We ran r2SCAN-L on orthorhombic Pt3Mg (space group Cmmm, #65) and found that its unit cell volume is 124.7 Å³, its number of atoms in the cell is 8 and its volume per atom is 15.59 Å³.